{"compound": "InGaAl4P2As4", "space_group": "C2/m", "method": "r2SCAN", "volume of the conventional unit cell [Å³]": 440.6, "number of atoms in the cell": 24, "volume per atom [Å³]": 18.36}
{"compound": "BaAlSiH", "space_group": "P3m1", "method": "revPBE", "conventional cell volume (Z = 1) [Å³]": 87.07}
{"compound": "V5W5Mo2", "space_group": "C2/m", "method": "r2SCAN", "cell volume V [Å³]": 353.5, "number of formula units Z": 2}
{"compound": "CaGe", "space_group": "Cmcm", "method": "r2SCAN", "cell volume [Å³]": 197.0, "number of atoms in the cell": 8}
{"compound": "Mg2In", "space_group": "I4_1/amd", "method": "PBEsol", "unit cell volume (24 atoms) [Å³]": 532.3}
{"compound": "Mg4TiN4", "space_group": "P-1", "method": "r2SCANh", "cell volume V [Å³]": 212.2, "number of atoms in the cell": 18}
{"compound": "SmPtSn", "space_group": "Pnma", "method": "r2SCAN", "unit cell volume [Å³]": 271.6, "number of formula units Z": 4, "volume per atom [Å³]": 22.63}
{"compound": "ScCoGa", "space_group": "Pnma", "method": "PBEsol", "cell volume V [Å³]": 181.8, "number of formula units Z": 4, "volume per atom [Å³]": 15.15}
{"compound": "3R-WS2", "space_group": "R3m", "method": "LDA", "cell volume V (hexagonal axes, 9 atoms) [Å³]": 153.6}
{"compound": "Rb2Ga2SiGe", "space_group": "P-6m2", "method": "PBEsol", "volume of the conventional unit cell [Å³]": 173.3, "number of formula units Z": 1}
{"compound": "D023 HfAl3", "space_group": "I4/mmm", "method": "HSE06", "cell volume (16 atoms) [Å³]": 272.0}
{"compound": "Hf3PTe3", "space_group": "I4_132", "method": "r2SCAN", "cell volume (56 atoms) [Å³]": 1376}
{"compound": "Mo2MnVPt4", "space_group": "Cmmm", "method": "PBEsol", "volume of the conventional unit cell [Å³]": 228.7, "number of atoms in the cell": 16}
{"compound": "Sn3C3Si2", "space_group": "P3m1", "method": "PBEsol", "conventional cell volume (Z = 1) [Å³]": 132.1}
{"compound": "Ti2TaSi3", "space_group": "Pmmm", "method": "r2SCAN", "volume of the unit cell (Z = 1) [Å³]": 87.90}
{"compound": "Ti3Fe8Pt", "space_group": "P3m1", "method": "r2SCAN", "volume of the conventional unit cell (12 atoms) [Å³]": 157.8, "volume per atom [Å³]": 13.15}